DFT results

CaCdGe [P-62m] | DFT (r2SCAN) | volume of the unit cell: 206.6 Å³ | number of atoms in the cell: 9
orthorhombic PtSi [Pnma] | SevenNet-l3i5 (machine-learned potential) | volume of the unit cell (Z = 4): 123.1 Å³ | volume per atom: 15.39 Å³
Cd2Sn2Hg4Te7S [I4/mmm] | DFT (PBE) | volume of the unit cell (32 atoms): 940.4 Å³
orthorhombic PbWO<sub>3</sub> (lead tungsten oxide) [No. 65] | DFT (r2SCAN) | volume of the unit cell (10 atoms): 128.9 Å³
BaAgBi [P63/mmc] | PET-OMAD-S (machine-learned potential) | volume of the unit cell (Z = 2): 192.5 Å³
cubic Ca<sub>4</sub>O<sub>3</sub>Te [No. 221] | DFT (PBEsol) | volume of the unit cell (8 atoms): 153.9 Å³ | volume per atom: 19.24 Å³
monoclinic NiPt<sub>2</sub>Au<sub>9</sub> intermetallic [No. 12] | DFT (LDA) | volume of the unit cell (Z = 2): 381.4 Å³ | volume per atom: 15.89 Å³
trigonal C<sub>6</sub>CrSi<sub>2</sub>W<sub>3</sub> [No. 156] | DFT (PBEsol) | volume of the unit cell (Z = 1): 138.3 Å³ | volume per atom: 11.53 Å³
triclinic AuSTe<sub>2</sub> [No. 2] | r²SCAN+rVV10 | volume of the unit cell: 213.4 Å³ | number of formula units Z: 2
MnRu2Sb [Fm-3m] | DFT (r2SCAN) | volume of the unit cell: 238.8 Å³ | number of formula units Z: 4 | volume per atom: 14.93 Å³
La2AlGe2 [Immm] | r²SCAN+rVV10 | volume of the unit cell: 243.1 Å³ | number of atoms in the cell: 10
tetragonal GaAlP<sub>2</sub> (gallium aluminum phosphide) [No. 115] | AM05 | volume of the unit cell: 165.0 Å³ | number of formula units Z: 2
tetragonal ThCuAs<sub>2</sub> (thorium copper arsenide) [No. 129] | DFT (r2SCAN) | volume of the unit cell: 161.6 Å³ | number of atoms in the cell: 8
cubic ScHfGa<sub>4</sub> intermetallic [No. 216] | AM05 | volume of the unit cell (24 atoms): 398.0 Å³ | volume per atom: 16.58 Å³
tetragonal Al<sub>2</sub>Ge<sub>3</sub>Mg<sub>3</sub>P<sub>8</sub> [No. 81] | DFT (r2SCAN) | volume of the unit cell: 346.2 Å³ | number of formula units Z: 1
cubic ScNi<sub>2</sub>In intermetallic [No. 225] | TM | volume of the unit cell: 238.9 Å³ | number of atoms in the cell: 16 | volume per atom: 14.93 Å³